Computed values

| crystal | space group | case | theory | result |
|---|---|---|---|---|
| TiV2C2 | R-3m | element: V | r2SCAN, harmonic | RMS displacement of V along one axis at 298 K (r2SCAN) 0.053 Å |
| USbTe | I4/mmm | - | DFT-PBEsol | compression modulus 74 GPa |
| KMgP3O9 | R3 | - | DFT-r2SCAN | E_above_hull 0.0 meV per atom; cohesive energy of the solid 5.29 eV atom⁻¹; ρ_calc 2.38 g/cc |
| Sc4CaTe6 | Cmcm | - | r2SCAN+rVV10 | ρλ along the worst axis 271 ×10⁻¹⁶ Ω m² |
| W8Zr3Hf | R3m | - | DFT-r2SCAN | density of states at the Fermi level 0.40 per eV per atom |
| Mn7FeP12O48 | P1 | - | r2SCAN+U | shortest P–O bond length 1.51 Å; shortest Mn–O bond length 1.85 Å; shortest Fe–O bond length 1.91 Å |
| Sr3Pd2As3 | Cmcm | - | r2SCAN+rVV10 | ε2^inter(3 eV) 10; ε2^inter(5 eV) 6.0 |
| Al3Te4 | R-3m | - | r2SCAN+rVV10 | Fermi-level DOS projected onto Al 3p orbitals (per eV per Al atom) 0.13; Fermi-level DOS projected onto Te 5s orbitals (per eV per Te atom) 0.010; Fermi-level DOS projected onto Te 5p orbitals (per eV per Te atom) 0.095 |
| SnTl2F6 | P-3m1 | - | DFT-r2SCAN | single-axis rms displacement u_rms (Tl, 298 K) 0.176 Å; single-axis rms displacement u_rms (Sn, 298 K) 0.119 Å; single-axis rms displacement u_rms (F, 298 K) 0.177 Å |
| MoO2Cl2 | Pmm2 | - | r2SCAN+rVV10 | effective mass of electrons 3.50 mₑ |
| VTa2ZrS8 | P2/m | - | PBEsol+DMFT | largest long-lived d-shell local moment in the paramagnetic state 1.904 Bohr magnetons; largest unscreened (instantaneous) d-shell local moment 2.391 Bohr magnetons; quasiparticle mass enhancement 1/Z 2.920 |
| Ga4LaNaS8 | Fddd | point defect Zr_La, 8a site at (0.12, 0.12, 0.12) | r2SCAN with HSE06 band edges | ZPL (h⁺ capture at q = 0) 2.02 eV; lattice reorganization energy λ (h⁺ capture, initial q = 0) 0.31 eV; ⟨ħω⟩ (h⁺ capture, initial q = 0) 32 meV; lower-bound estimate of the Huang–Rhys parameter S for hole trapping in charge state 0 9.8; classical barrier ΔEb for non-radiative hole capture in the 0 charge state 2.33 eV; luminescence peak if a centre of charge 0 captures a hole radiatively 1.71 eV |